We ran r²SCAN+rVV10 on C<sub>14</sub>H<sub>10</sub>N<sub>6</sub> (P-1, #2) and found that its unit cell volume is 585.0 Å³, its number of formula units Z is 2 and its volume per atom is 9.750 Å³.